Computed values

r²SCAN predicts that Ge11 Hf6 in P1, No. 1 has a total spin moment per formula unit of 0.00 μB. PBEsol+U predicts that Al1 F5 Ni1 in C2/m, No. 12 has a total spin moment per formula unit of 0.00 μB. r²SCAN gives Ag1 Ni1 in I41/amd, No. 141 (remark: another spin order may be lower) a total spin moment per formula unit of 0.55 μB. r²SCAN gives Al2 Mg5 Ti1 in C222, No. 21 (remark: another spin order may be lower) a total spin moment per formula unit of 1.98 μB. BEEF-vdW gives Mn1 Pd1 in P4/mmm, No. 123 (remark: not the ground state) a total spin moment per formula unit of 4.37 μB. r2SCAN+rVV10 gives SnO in Pmn21 a total spin moment per formula unit of 0.00 μB. r²SCAN predicts that CrV2O5 in C2/c has a total spin moment per formula unit of 6.0 μB. PBE0 gives Cd2 La1 O6 Sb1 in R3, No. 146 a total spin moment per formula unit of 0.00 μB. mBEEF predicts that Br6 H1 Os1 in C2/m, No. 12 has a total spin moment per formula unit of 0.00 μB. r²SCAN predicts that double perovskite La2CrFeO6 in R-3 has a total spin moment per formula unit of 2.0 μB. GGA-PBE gives S4 Se4 Ta4 Y1 in F-43m, No. 216 a total spin moment per formula unit of 0.00 μB. PBEsol+SOC predicts that Mg4 Mn1 Pd5 in P4/mmm, No. 123 (remark: not the ground state) has a total spin moment per formula unit of 4.36 μB. r²SCAN predicts that Ca3 Hf1 O9 Si2 in P21/c, No. 14 has a total spin moment per formula unit of 0.00 μB. r2SCAN+D4 predicts that marcasite-type CoTe2 has a total spin moment per formula unit of 1.00 μB. HSE gives Fe1 In1 in Pm-3m, No. 221 (remark: another spin order may be lower) a total spin moment per formula unit of 2.83 μB. r²SCAN gives Cr1 Fe1 N4 Sc1 Y1 in Cmmm, No. 65 a total spin moment per formula unit of 1.00 μB. r2SCAN+rVV10 gives Bi3 Pa2 Si1 Th3 in P63/mcm, No. 193 a total spin moment per formula unit of 2.06 μB. r2SCAN+U+rVV10 predicts that V2AtCl5 in Pm has a total spin moment per formula unit of 0.00 μB. r²SCAN predicts that C4 Re3 W1 in P-6m2, No. 187 has a total spin moment per formula unit of 0.00 μB. vdW-DF-cx predicts that cubic Laves phase LaRu2 has a total spin moment per formula unit of 0.00 μB. r²SCAN predicts that Hg2 Th1 in P6/mmm, No. 191 has a total spin moment per formula unit of 0.00 μB. HSE predicts that Ba1 Ir2 O6 in P-31m, No. 162 has a total spin moment per formula unit of 0.00 μB. r²SCAN gives HfZrCu in Fmmm (remark: the magnetic order is undecided) a total spin moment per formula unit of 0.14 μB. HISS predicts that Ag1 Br2 Fe1 I2 in C2, No. 5 has a total spin moment per formula unit of 0.00 μB.